{"compound": "NaMgHSe", "space_group": "R-3m", "method": "HSE06", "theoretical minimum direct band gap [eV]": 4.23, "theoretical SOC-corrected band gap [eV]": 4.00}